First-principles data

GGA-PBEsol gives Rb2Ga2SiGe [P-6m2, #187] an elastic modulus C44 of 12.88 GPa, a ν (Hill average) of 0.208, a longitudinal wave velocity of the polycrystalline aggregate of 4.058 km s⁻¹, a polycrystalline shear wave velocity of 2.463 km s⁻¹ and a Debye temperature ΘD from the average sound velocity of 264.1 K.
PET-MAD-S 1.6 (machine-learned potential) gives MoIr5Al4 [P4/mmm, #123] an elastic modulus C44 of 152.2 GPa, a ν (Hill average) of 0.258, a longitudinal wave velocity of the polycrystalline aggregate of 5.264 km s⁻¹, a polycrystalline shear wave velocity of 3.006 km s⁻¹ and a Debye temperature ΘD from the average sound velocity of 415.0 K.
SevenNet-l3i5 (machine-learned potential) predicts that RbKNaSb [P63mc, #186] has an elastic modulus C44 of 6.92 GPa, a ν (Hill average) of 0.276, a longitudinal wave velocity of the polycrystalline aggregate of 2.880 km s⁻¹, a polycrystalline shear wave velocity of 1.603 km s⁻¹ and a Debye temperature ΘD from the average sound velocity of 155.2 K.
SOGGA predicts that TaMoNiAl [F-43m, #216] has an elastic modulus C44 of 79.42 GPa, a ν (Hill average) of 0.335, a longitudinal wave velocity of the polycrystalline aggregate of 5.390 km s⁻¹, a polycrystalline shear wave velocity of 2.688 km s⁻¹ and a Debye temperature ΘD from the average sound velocity of 369.3 K.
Stillinger-Weber (force field) predicts that Cd6S3Se2Te [P-4m2, #115] has an elastic modulus C44 of 37.50 GPa, a ν (Hill average) of 0.254, a longitudinal wave velocity of the polycrystalline aggregate of 4.259 km s⁻¹, a polycrystalline shear wave velocity of 2.447 km s⁻¹ and a Debye temperature ΘD from the average sound velocity of 269.2 K.
PET-OMat-S (machine-learned potential) gives Sc5Ni3 [P4/mmm, #123] an elastic modulus C44 of 36.18 GPa, a ν (Hill average) of 0.311, a longitudinal wave velocity of the polycrystalline aggregate of 5.058 km s⁻¹, a polycrystalline shear wave velocity of 2.650 km s⁻¹ and a Debye temperature ΘD from the average sound velocity of 334.3 K.
PET-OMat-S (machine-learned potential) gives V4CrSe4 [I4/m, #87] an elastic modulus C44 of 37.64 GPa and a ν (Hill average) of 0.254.
PET-OMat-S (machine-learned potential) predicts that Ti2Co3Rh3 [R-3m, #166] has an elastic modulus C44 of 91.70 GPa, a ν (Hill average) of 0.275, a longitudinal wave velocity of the polycrystalline aggregate of 6.055 km s⁻¹, a polycrystalline shear wave velocity of 3.373 km s⁻¹ and a Debye temperature ΘD from the average sound velocity of 475.1 K.
PET-OMat-S (machine-learned potential) gives Al3P2As [I-4m2, #119] an elastic modulus C44 of 56.46 GPa, a ν (Hill average) of 0.260, a HV (empirical estimate) of 6.652 GPa, a longitudinal wave velocity of the polycrystalline aggregate of 6.998 km s⁻¹, a polycrystalline shear wave velocity of 3.984 km s⁻¹ and a Debye temperature ΘD from the average sound velocity of 472.5 K.
SevenNet-l3i5 (machine-learned potential) predicts that Hf3Zr3CoBi2 [P-62m] has an elastic modulus C44 of 44.33 GPa, a ν (Hill average) of 0.371, a longitudinal wave velocity of the polycrystalline aggregate of 3.794 km s⁻¹, a polycrystalline shear wave velocity of 1.717 km s⁻¹ and a Debye temperature ΘD from the average sound velocity of 205.7 K.
GGA-PBEsol predicts that CoAlSb [F-43m, #216] has an elastic modulus C44 of 61.36 GPa, a ν (Hill average) of 0.301, a longitudinal wave velocity of the polycrystalline aggregate of 5.533 km s⁻¹, a polycrystalline shear wave velocity of 2.950 km s⁻¹ and a Debye temperature ΘD from the average sound velocity of 385.9 K.
PET-OMat-S (machine-learned potential) gives Rh2Co [P-3m1, #164] an elastic modulus C44 of 104.7 GPa, a ν (Hill average) of 0.266, a longitudinal wave velocity of the polycrystalline aggregate of 5.893 km s⁻¹, a polycrystalline shear wave velocity of 3.329 km s⁻¹ and a Debye temperature ΘD from the average sound velocity of 466.6 K.
MACE-MPA-0 (machine-learned potential) predicts that Ca2AuPd [P4/mmm, #123] has an elastic modulus C44 of 24.77 GPa, a ν (Hill average) of 0.307, a longitudinal wave velocity of the polycrystalline aggregate of 3.443 km s⁻¹, a polycrystalline shear wave velocity of 1.816 km s⁻¹ and a Debye temperature ΘD from the average sound velocity of 212.5 K.
PET-OMat-S (machine-learned potential) gives Ta3Mn2 [R-3m] an elastic modulus C44 of 97.18 GPa, a ν (Hill average) of 0.336, a longitudinal wave velocity of the polycrystalline aggregate of 4.750 km s⁻¹, a polycrystalline shear wave velocity of 2.360 km s⁻¹ and a Debye temperature ΘD from the average sound velocity of 317.9 K.
SevenNet-0 (machine-learned potential) gives SrCuSe2 [P4/mmm, #123] an elastic modulus C44 of 14.11 GPa, a ν (Hill average) of 0.390, a longitudinal wave velocity of the polycrystalline aggregate of 3.427 km s⁻¹, a polycrystalline shear wave velocity of 1.457 km s⁻¹ and a Debye temperature ΘD from the average sound velocity of 166.7 K.
PET-OMat-S (machine-learned potential) gives Co6Pd [I4/mmm, #139] an elastic modulus C44 of 130.6 GPa, a ν (Hill average) of 0.255, a longitudinal wave velocity of the polycrystalline aggregate of 5.397 km s⁻¹, a polycrystalline shear wave velocity of 3.093 km s⁻¹ and a Debye temperature ΘD from the average sound velocity of 452.5 K.